compound & symmetry & method & result \\
\hline
V$_{3}$Ni$_{9}$Cu$_{4}$ & P2$_{1}$/m & DFT-r2SCAN & cell volume 352.3 Å³; number of formula units Z 2 \\
LiSb & P4/mmm & DFT-r2SCAN & conventional cell volume 43.47 Å³; number of atoms in the cell 2 \\